First-principles data

r²SCAN run on Al4NiYGe2 (space group R-3m, No. 166) finished: absorption of a small sphere in water (400 to 700 nm) = 11 μm²/μm³, absorption of a small sphere in water (700 to 1350 nm) = 5.5 μm²/μm³
r²SCAN run on LaNi3Au2 (space group P6/mmm) finished: absorption of a small sphere in water (400 to 700 nm) = 17 μm²/μm³, absorption of a small sphere in water (700 to 1350 nm) = 4.6 μm²/μm³